Computed values

CaSc4Rh5 (space group P4/mmm) by r²SCAN → unit-cell volume (10 atoms) 171.4 Å³
Cd3Hg2S2Te3 (space group Cm) by SevenNet-0 (machine-learned potential) → unit cell volume 646.0 Å³, number of formula units Z 2
MgCu2SiTe3Se (space group Cm) by r²SCAN → volume of the conventional unit cell 419.7 Å³, number of formula units Z 2, volume per atom 26.23 Å³
rocksalt zinc sulfide by GGA-PBE → unit-cell volume (8 atoms) 133.0 Å³, volume per atom 16.62 Å³
Al3VO6 (space group R-3) by r2SCAN+U → unit cell volume (hexagonal axes) 536.4 Å³, number of formula units Z 6
Mo8Co (space group I4/mmm) by r²SCAN → volume of the unit cell 275.2 Å³, number of atoms in the cell 18
Na3Al7P8 (space group P-3m1) by r2SCAN+rVV10 → cell volume 348.3 Å³, number of formula units Z 1
CuMg23Cd7InO32 (space group Cm) by r2SCANh → unit-cell volume (Z = 2) 1638 Å³
Zr3CuBe5 (space group P-62m) by MS2 → volume of the conventional unit cell 124.1 Å³, number of atoms in the cell 9
Sr5Cu2 (space group C2/c) by r²SCAN → volume of the conventional unit cell (Z = 4) 1095 Å³, volume per atom 39.12 Å³
gallium phosphate (space group I-4) by MACE-MPA-0+D3(BJ) (machine-learned potential) → unit-cell volume 180.9 Å³, number of atoms in the cell 12
BaSrPb2O6 (space group Imm2) by MACE-MPA-0 (machine-learned potential) → cell volume 317.9 Å³, number of formula units Z 2
HfTa2VC2 (space group Pm) by PET-OMAD-S (machine-learned potential) → unit cell volume (6 atoms) 80.48 Å³
SrCaCuGe2Si (space group Fmmm) by r²SCAN → volume of the unit cell 1070 Å³, number of formula units Z 8, volume per atom 22.29 Å³
Cs4K4Te3Se (space group I4mm) by r²SCAN → cell volume V (24 atoms) 1103 Å³
C10H10Cl2CdN6O2 (space group P-1) by rVV10 → volume of the conventional unit cell 332.5 Å³, number of formula units Z 1